Calculated properties

formula	space group	theory	result
Fr2CsH3	I4/mmm	r²SCAN+D3(BJ)-ATM	cell volume V (12 atoms) 396.4 Å³
Rb3BAs2	C2/c, monoclinic	GGA-PBE	cell volume V 861.1 Å³; number of formula units Z 4; volume per atom 35.88 Å³
ZnSnN2	R3m, rhombohedral	r²SCAN	unit cell volume (hexagonal axes) 163.6 Å³; number of formula units Z 3; volume per atom 13.63 Å³
RbFeMo2O8	P-3m1, trigonal	LAK	volume of the conventional unit cell 208.9 Å³; number of formula units Z 1; volume per atom 17.41 Å³
Mn2Al5	P63/mmc, hexagonal	r²SCAN	unit cell volume (28 atoms) 409.9 Å³
SrPb3Ba2B2N6	I4mm, tetragonal	PET-MAD-S 1.6 (machine-learned potential)	cell volume V 525.8 Å³; number of atoms in the cell 28
BePb2S2Se	P3m1, trigonal	PET-OMAD-S (machine-learned potential)	volume of the conventional unit cell 155.6 Å³; number of atoms in the cell 6; volume per atom 25.93 Å³
SiSn	Imm2, orthorhombic	MACE-MPA-0 (machine-learned potential)	unit cell volume 327.2 Å³; number of formula units Z 6
Cu3FeNi2O6	C2/m, monoclinic	PBE+U	unit-cell volume 272.6 Å³; number of formula units Z 2; volume per atom 11.36 Å³
NiPtAl2	P4/mmm, tetragonal	LAK	unit cell volume 53.71 Å³; number of atoms in the cell 4
Mg2CdZnS4	I-42m	r²SCAN	unit cell volume (16 atoms) 358.4 Å³; volume per atom 22.40 Å³
Zr2Ge	P-62m, hexagonal	PET-OMAD-S (machine-learned potential)	cell volume (9 atoms) 177.3 Å³